Simulation summary

r²SCAN gives Ca2RuNbO6 (No. 11) a magnitude of C_Q(Nb) of 39.3 MHz and a max. NQR freq. (Nb) of 6.53 MHz. r²SCAN predicts that LaAu2Ge2 (No. 129) has a lanthanum 5d density of states at the Fermi energy per eV per lanthanum atom of 0.44, a lanthanum 4f density of states at the Fermi energy per eV per lanthanum atom of 0.092, a gold 5d density of states at the Fermi energy per eV per gold atom of 0.096, a germanium 4s density of states at the Fermi energy per eV per germanium atom of 0.038 and a germanium 4p density of states at the Fermi energy per eV per germanium atom of 0.28. r²SCAN gives Sc4Co2Pt (No. 166) a number of electrons in occupied 3d states per Sc atom of 1.9, a mean energy of the filled scandium 3d states measured from the Fermi level of -1.73 eV, a number of electrons in occupied 3d states per Co atom of 8.0, a mean energy of the filled cobalt 3d states measured from the Fermi level of -1.60 eV, a number of electrons in occupied 5d states per Pt atom of 8.9 and a mean energy of the filled platinum 5d states measured from the Fermi level of -4.09 eV. mTASK predicts that orthorhombic SiS2 (Ibam) (-2.25% uniaxial strain along [010]) has a calculated band-gap energy of 4.58 eV. PET-OMat-S (machine-learned potential) gives La2RuPd (No. 123) a lowest optical-branch frequency at the BZ center (negative for an imaginary mode) of 48.39 cm-1. r2SCAN+rVV10 predicts that Ba2InZrS5 (No. 36) has a total magnetic moment per atom of 0.00 μB per atom. HSEsol gives PbHfO3 (Pbam) an E_f of -2.64 eV per atom. r²SCAN gives Rb2PtO2 (No. 139) an E_hull of 0.0 meV per atom, an energy of cohesion of 3.74 eV per atom, a ρ_calc of 5.50 g cm⁻³ and a spin-orbit-corrected formation energy per atom of -1.153 eV per atom. r²SCAN gives SrPt3Al9 (R32) an elastic shear modulus of 71.0 GPa, a Young's modulus of elasticity of 176 GPa, a Poisson's ratio of 0.24, a ρ_calc of 6.47 g cm⁻³, a bulk modulus B of 113 GPa and a universal elastic anisotropy index of 0.11. r²SCAN predicts that Li2MgSbS4 (No. 74) has a real relative permittivity (n² − k²) at 633 nm of 7.0 and an imaginary part of the relative permittivity at 633 nm of 1.5. r²SCAN gives a ScPd2Ga(10-10) slab (No. 194) (11.1 Å thick layer) a surface energy σ of 1.75 J/m^2. r²SCAN predicts that breyite (calcium metasilicate) (temperature: 300 K) has a phonon frequency below which 50% of the heat is carried of 69 cm-1 and a phonon frequency below which 90% of the heat is carried of 200 cm-1. PBEsol gives Ba4Tl3InBi4 (Cm) (remark: without LO-TO splitting) a maximum zone-center phonon frequency (no LO-TO splitting) of 112 cm-1. r²SCAN gives SmRu4Sn6 (I-42m) a dip position in the reflection spectrum of 610 nm and a reflectance R(λ_dip) of 43 %. r2SCAN+rVV10 gives a disordered solid solution of HgSe1−xTex (x = 0.381) (No. 154) a mixing energy of 9.6 meV per atom, an enthalpic interaction parameter of 0.081 eV per shared site, a ρ_calc of 8.83 g cm⁻³ and a V/V_Vegard − 1 of 0.7 %. DD-RSH-CAM predicts that antisite vanadium on the lanthanum sublattice in tetragonal lanthanum vanadate has a (+2/+1) defect level above the top of the valence band of 0.89 eV, a (+2/+1) defect level below the bottom of the conduction band of 5.36 eV, a (+1/0) defect level above the top of the valence band of 2.92 eV, a (+1/0) defect level below the bottom of the conduction band of 3.33 eV, a (0/-1) defect level above the top of the valence band of 4.15 eV and a (0/-1) defect level below the bottom of the conduction band of 2.10 eV. r²SCAN predicts that Mg5P8 (No. 12) has a C46 of 1.8 GPa. r²SCAN predicts that the (010) surface of Th5Ni6 (Cmmm) (no spin) has a surface energy σ of 0.96 J/m^2. PET-OMat-S (machine-learned potential) gives Zr3RhAl3Sn2 (No. 189) a V/N of 19.6 A^3/atom. r2SCAN+rVV10 with HSE06 band edges gives an orthorhombic YF3(010)/tetragonal CuGaSe2(110) junction a hole barrier from YF3 into CuGaSe2 of -5.43 eV and an electron barrier from CuGaSe2 into YF3 of 3.52 eV. r2SCAN+rVV10 gives GdIn31As32 (No. 215) a V/N of 28.3 A^3/atom. r²SCAN predicts that NaZn2(SeO3)2(OH) (No. 62) has a calculated band-gap energy of 4.56 eV. HSE06 predicts that PuBO3 (No. 11) has a calculated band-gap energy of 3.17 eV. r2SCAN+U predicts that Mn7BO12 (No. 142) has a total magnetic moment per atom of 1.40 μB per atom.